{"formula": "HfO2", "sg": "P42/nmc", "xc": "DFT-PBEsol", "unit cell volume (Z = 2) [Å³]": 65.43}
{"formula": "Cd2ZnTe3", "sg": "P3m1", "xc": "PBE+D3", "unit cell volume (Z = 1) [Å³]": 196.4}
{"formula": "Ag5Al4", "sg": "P-1", "xc": "DFT-r2SCAN", "unit cell volume (9 atoms) [Å³]": 147.7}
{"formula": "orthorhombic TiNiSi", "sg": "Pnma", "xc": "DFT-PBEsol", "unit cell volume (12 atoms) [Å³]": 153.5}
{"formula": "BaSe3", "sg": "P-421m", "xc": "DFT-PBEsol", "unit cell volume [Å³]": 215.5, "number of formula units Z": 2}
{"formula": "Ca₃Pt₂In₃", "sg": "P-62m", "xc": "DFT-r2SCAN", "unit cell volume [Å³]": 196.0, "number of formula units Z": 1}
{"formula": "Na3As-type sodium antimonide", "xc": "vdW-DF2", "unit cell volume (Z = 2) [Å³]": 243.5}
{"formula": "TaZr₂MoP₄", "sg": "Pmm2", "xc": "AM05", "unit cell volume (8 atoms) [Å³]": 131.3, "volume per atom [Å³]": 16.41}
{"formula": "La₂Tb₃Mg₃", "sg": "Pn-3m", "xc": "DFT-PBE", "unit cell volume (Z = 2) [Å³]": 485.3}
{"formula": "MgTl2O2", "sg": "R-3m", "xc": "r2SCAN+rVV10", "unit cell volume (hexagonal axes) [Å³]": 249.3, "number of atoms in the cell": 15}
{"formula": "TaV₂ Laves phase", "sg": "Fd-3m", "xc": "SCAN", "unit cell volume (24 atoms) [Å³]": 352.3}
{"formula": "ZrGaTl₂", "sg": "I4/mmm", "xc": "PET-OMAD-S (machine-learned potential)", "unit cell volume (8 atoms) [Å³]": 170.8}
{"formula": "RbNa₂CeCl₆", "sg": "R3", "xc": "r2SCAN+U", "unit cell volume (hexagonal axes) [Å³]": 897.9, "number of atoms in the cell": 30}
{"formula": "ZrVCuAgGa₄", "sg": "Pmm2", "xc": "DFT-PBEsol", "unit cell volume (Z = 1) [Å³]": 124.5, "volume per atom [Å³]": 15.56}
{"formula": "AgRhCo₄Al₆", "sg": "I4/mmm", "xc": "PET-OMat-S (machine-learned potential)", "unit cell volume [Å³]": 304.7, "number of atoms in the cell": 24}
{"formula": "SrAu₄ZnIn", "sg": "I-4m2", "xc": "DFT-r2SCAN", "unit cell volume [Å³]": 283.1, "number of atoms in the cell": 14}